Formula, Space group, System, Method, Lattice thermal conductivity κl in the absence of isotopic disorder [W/(m K)], Constant-volume heat capacity [MJ/(m³ K)], Mode-heat-capacity-weighted average anharmonic linewidth as a percentage of frequency, 3rd-order/2nd-order force ratio in percent for thermal displacements with classical statistics
cubic Zn4P6N12S, I-43m, 300 K, r2SCAN, 30, 2.08, 0.77, 12